Computed values

formula; space group; system; functional; remark; result
Pd2BiSb; Pbcm; -; r²SCAN; -; "permittivity at 633 nm (ε1) -16; permittivity at 633 nm (ε2) 14"
TlDyCdCl6; P-31c; -; r²SCAN+rVV10 shifted to the HSE06 gap; 4f levels left out; "onset of direct absorption at 1 per μm 5.01 eV; theoretical onset above band gap 0.34 eV; onset of direct absorption at 10 per μm 5.72 eV; direct absorption at 589 nm 0.00 per μm; efficiency of an ideal solar cell 0.5 μm thick by direct absorption 0.0 %"
NbPdSe5; Cmcm; -; r²SCAN+rVV10; -; "unscreened plasma energy of free electrons 3.30 eV; least unscreened plasma energy over polarisations 0.56 eV; lowest plasmon 20.30 eV; sunlight absorbed by an opaque piece 51 %; daylight through a 10 nm film 36 %; width of hyperbolic range 0.41 eV"
InMo3Se3; P63/m; -; HSE06 with spin–orbit coupling; -; "undoped Seebeck coefficient (a, 300 K) 6 μV/K; undoped Seebeck coefficient (a, 600 K) -12 μV/K; undoped Seebeck coefficient (a, 900 K) -35 μV/K; undoped Seebeck coefficient (c, 300 K) 9 μV/K; undoped Seebeck coefficient (c, 600 K) 2 μV/K; undoped Seebeck coefficient (c, 900 K) -1 μV/K"
Ba2GeTe2Se2; P21/m; (001) face, Ba termination above Te, from the bulk band edges; r²SCAN+rVV10; -; surface electron affinity 2.7 eV
La2Cr3O12; Fddd; -; r²SCAN; -; "highest phonon frequency 1029 cm-1; highest longitudinal phonon frequency at gamma 1029 cm-1; mean phonon frequency 393 cm-1; Debye temperature of the mean phonon frequency 753 K; widest phonon gap 339 cm-1; zero point energy 73.0 meV/atom"
Mg6NiFeO8; Pmmm; -; r²SCAN+U; -; "hole mass (along b) 8.4 m_e; hole mass (along c) 33 m_e"
Mg16TiAl12; I-43m; -; r²SCAN; -; spin polarisation at Fermi level 15 %
Y3Ru2In; P4/mmm; Pb substituting for In, 1 in 4; r²SCAN+SOC; -; density of states within about 0.4 eV of the Fermi level 0.485 states/eV per atom
NbZn16; Cmcm; -; r²SCAN; -; resistivity times mean free path along worst axis 36.3 ×10⁻¹⁶ Ω m²
chalcopyrite CdGeAs2; -; n-type conduction; r²SCAN with spin–orbit coupling; The undoped crystal's own electrons and holes change the coefficient by 10 μV/K or more up to 10¹⁸ per cm³ at 600 K and up to 10¹⁸ at 900 K, and the second set's often at heavier doping and lower temperature too. Those values hang on the gap, and on giving electrons and holes the same relaxation time. r2SCAN usually makes a gap too narrow. HSE06 gives these bands a gap of 0.52 eV; "Seebeck coefficient at 900 K (doping 1e+18 per cm³) -102 μV/K; Seebeck coefficient at 900 K (doping 1e+19 per cm³) -102 μV/K"
CaMgGe; Pnma; -; r²SCAN; -; net moment 0.0 μB per atom
BeSnSb2; I-42d; p-type carriers; r²SCAN with spin–orbit coupling; The undoped crystal's own electrons and holes change the coefficient by 10 μV/K or more up to 10¹⁹ per cm³ at 300 K, up to 10¹⁹ at 600 K and up to 10²⁰ at 900 K, and the second set's often at heavier doping and lower temperature too. Those values hang on the gap, and on giving electrons and holes the same relaxation time. r2SCAN usually makes a gap too narrow. HSE06 gives these bands a gap of 0.37 eV; "highest power factor over relaxation time (with a coefficient of at least 100 microvolt per K, 600 K) 14 ×10¹⁰ W/(m K² s); highest power factor over relaxation time (with a coefficient of at least 100 microvolt per K, 900 K) 30 ×10¹⁰ W/(m K² s)"
La2Pt6AlGe; C2/m; -; r²SCAN; -; states at the Fermi level 0.32 per eV per atom
TlWH2Cl8; P-1; -; r²SCAN+U+rVV10; -; energy of formation -0.9 eV per atom
Rb2Li2CeSe4; C2/m; -; r²SCAN+rVV10; -; "electrons per atom (filled shells, Rb 4p) 6.0; band centre from the valence band top (filled shells, Rb 4p) -10.28 eV; electrons per atom (filled shells, Ce 5d) 2.2; electrons per atom (filled shells, Ce 4f) 1.0; band centre from the valence band top (filled shells, Ce 4f) -0.55 eV; electrons per atom (filled shells, Se 4p) 4.9"
Ca2LaBiO6; C2/m; on the lattice of Ca2LaNbO6; r²SCAN+D3(BJ)-ATM; -; "lowest optical phonon at the zone centre (negative if imaginary) -89.50 cm⁻¹; mean electronic relative permittivity 4.141; long-wavelength refractive index (mean over directions) 2.035"
Ti2GaN (0001)/hexagonal BN (0001) interface; -; -; r²SCAN+rVV10; -; "shortest distance across 2.21 Å; interface dipole 1.73 eV"
CuZnGe2O6; C2/c; -; r²SCAN; -; "energy above hull 62 meV/atom; cohesive energy 4.54 eV/atom; density 5.43 g/cm³"
DyPdSb; P63mc; -; r²SCAN; -; "reflectance (450 nm) 49 %; reflectance (550 nm) 47 %; reflectance (633 nm) 44 %; reflectance (650 nm) 44 %"
Fe (100)/CdTe (100) interface; -; -; r²SCAN+rVV10; this method failed a lab check: work of separation; work of separation 1.72 J/m²
V2MoTe6; C2/m; -2.25% uniaxial strain along [010]; HSE06+D3(BJ); -; volume 22 Å³ per atom
YV6Sn4Ge2; P6/mmm; -; r²SCAN; -; "interband ε2 (0.5 eV) 43; interband ε2 (0.75 eV) 31; interband ε2 (1 eV) 27; interband ε2 (1.25 eV) 23; interband ε2 (1.5 eV) 24; interband ε2 (2 eV) 21"
Ba3Y2O6; I4/mmm; -; derived from HSE06, and from the study of self-trapping (r²SCAN, with the carrier's self-interaction removed), with any spin-orbit correction; -; theoretical band gap, with any spin-orbit shift, less the depth of the self-trapped hole's level 2.61 eV
Hf4AlC3; P63/mmc; -; r²SCAN; -; "shear modulus 144 GPa; Young's modulus 340 GPa"
Hf6NiAl2; P-62m; temperature: 300; r²SCAN; "without scattering by electrons; metallic, and in good metals electrons carry most of the heat; the lattice part leaves out scattering by electrons, so may be too high"; "lattice thermal conductivity in its best direction at 300 K by the Boltzmann equation in r2SCAN 3.25 W/(m K); mean lattice thermal conductivity with one isotope of each element at 300 K by the Boltzmann equation in r2SCAN 3.25 W/(m K); lattice thermal conductivity along a at 300 K by the Boltzmann equation in r2SCAN 3.23 W/(m K); lattice thermal conductivity along b at 300 K by the Boltzmann equation in r2SCAN 3.23 W/(m K); lattice thermal conductivity along c at 300 K by the Boltzmann equation in r2SCAN 3.25 W/(m K)"
Sr2LaBiO6; C2/m; -; r²SCAN; -; "energy above hull 21 meV/atom; cohesive energy 5.26 eV/atom; density 6.40 g/cm³; formation energy with spin-orbit coupling -2.527 eV/atom"
Co77Ta14P9 glass; -; -; r²SCAN; "a learned potential made the glass; some cells are partly ordered"; density 10.4 g/cm³
ordered Hg0.5Zn0.5Se; I-42d; vacancy on the Hg sublattice (V_Hg); HSE; further charges may be stable; "transition level above valence band (+2/0) 0.28 eV; transition level below conduction band (+2/0) 0.72 eV; transition level above valence band (0/-2) 0.47 eV; transition level below conduction band (0/-2) 0.53 eV"
NaICl2; P63/mmc; -; HSE; -; volume 33 Å³ per atom
spinel Mg2GeO4; -; temperature: 300; HSE; -; lattice thermal conductivity along c at 300 K by the Boltzmann equation in HSE06 31.18 W/(m K)
melilite-type Y2Be2GeO7; -; n-type conduction; HSE06 with spin–orbit coupling; -; "Seebeck coefficient at 300 K (doping 1e+18 per cm³) -407 μV/K; Seebeck coefficient at 300 K (doping 1e+19 per cm³) -216 μV/K; Seebeck coefficient at 300 K (doping 1e+20 per cm³) -71 μV/K"